DFT results

TaHfTiGe₆ (P2, monoclinic), at 4.5 GPa by PBEsol+DMFT → electronic specific heat coefficient 6.300 mJ/(mol K²)